At the r²SCAN+U level, Sr4CoTiO8 in Cmmm, no. 65 shows an electron mass (along c) of 3.2 m_e, an electron mass (along a) of 3.2 m_e and an electron mass (along b) of 20 m_e.
At the r2SCAN level, YMn6Si6 in P6/mmm, no. 191 shows a bulk modulus of 156 GPa.
According to r2SCAN, LiHC2O2 in P-1, no. 2 has a bulk over shear modulus of 2.02, a longitudinal sound speed of 6.01 km/s, a transverse sound speed of 3.28 km/s, a mean sound speed of 3.66 km/s, a Debye temperature of 510 K and a minimum lattice thermal conductivity of 1.5 W/(m K).
At the r²SCAN+rVV10 level, RbNa5Te3 in Cmcm, no. 63 shows a field gradient Vzz (Rb) of 3.81 ×10²¹ V/m², a field gradient's asymmetry (Rb) of 0.27, a quadrupole coupling size (Rb) of 12.3 MHz and a highest NQR line (Rb) of 6.22 MHz.
At the HSE06 with r²SCAN's spin-orbit shift level, a vertical SnSe2/antimonene heterostructure of monolayers (remark: unreliable, as it has next to no gap) shows a computed lower sheet's gap of 1.466 eV and a computed upper sheet's gap of 1.452 eV.
According to r2SCAN, Sc2MnSi in Amm2, no. 38 has a bulk modulus of 76 GPa.
According to r2SCAN, TmRh2Ge2 in I4/mmm has a nearest neighbours (Rh–Ge) of 2.43 Å and a nearest neighbours (Tm–Ge) of 3.14 Å.
According to r2SCAN, Ga2SeS2 in Cc, no. 9 (at 600 K) has a lattice thermal conductivity of 3.0 W/(m K), an isotopically pure lattice thermal conductivity of 3.0 W/(m K), a lattice thermal conductivity in 100 nm grains of 1.9 W/(m K), a lattice thermal diffusivity of 1.7 mm²/s, an isochoric heat capacity of 1.73 MJ/(m³ K) and a heat capacity weighted anharmonic linewidth percent of frequency of 2.9.